First-principles data

BaFeOsO6 in No. 149 by r2SCAN+U => energy above the hull (EAH) 38 meV/atom, mass per unit volume 5.95 g cm⁻³, formation energy with SOC -1.821 eV per atom
C6H2K2N2O4 in Pnma by r2SCAN+rVV10 => energy above the hull (EAH) 158 meV/atom, cohesive energy per atom 5.42 eV per atom, mass per unit volume 2.16 g cm⁻³
Ca2Cu2ZrS5 in No. 12 by DFT-r2SCAN => energy above the hull (EAH) 11 meV/atom, cohesive energy per atom 4.83 eV per atom, mass per unit volume 3.93 g cm⁻³
Ba3YRu2O9 in P63/mmc by DFT-r2SCAN => energy above the hull (EAH) 0.0 meV/atom, cohesive energy per atom 5.75 eV per atom, mass per unit volume 6.43 g cm⁻³
BaN in C2/m by r2SCAN+rVV10 => energy above the hull (EAH) 22 meV/atom, cohesive energy per atom 4.20 eV per atom, mass per unit volume 5.24 g cm⁻³
BaAg2SnTe3S in P1 by r2SCAN+rVV10 => energy above the hull (EAH) 55 meV/atom, cohesive energy per atom 3.52 eV per atom, mass per unit volume 5.87 g cm⁻³, formation energy with SOC -0.686 eV per atom
Fr2Pt3Te4 in Fmmm by r2SCAN+rVV10 => energy above the hull (EAH) 3 meV/atom, mass per unit volume 8.40 g cm⁻³, formation energy with SOC -0.661 eV per atom
Gd4B4O11F2 in No. 15 by DFT-r2SCAN => energy above the hull (EAH) 16 meV/atom, cohesive energy per atom 6.89 eV per atom, mass per unit volume 6.80 g cm⁻³
CsBaSb in No. 129 by r2SCAN+rVV10 => energy above the hull (EAH) 50 meV/atom, cohesive energy per atom 2.90 eV per atom, mass per unit volume 4.21 g cm⁻³, formation energy with SOC -0.973 eV per atom
MoB2O6 in No. 72 by DFT-r2SCAN => energy above the hull (EAH) 95 meV/atom, cohesive energy per atom 6.13 eV per atom, mass per unit volume 3.54 g cm⁻³
Na3Nd2YTe6 in No. 12 by r2SCAN+rVV10 (remark: 4f levels left out) => energy above the hull (EAH) 2 meV/atom, mass per unit volume 5.20 g cm⁻³, formation energy with SOC -1.563 eV per atom
PdGeSeS2 in No. 12 by r2SCAN+rVV10 => energy above the hull (EAH) 2 meV/atom, cohesive energy per atom 3.87 eV per atom, mass per unit volume 4.77 g cm⁻³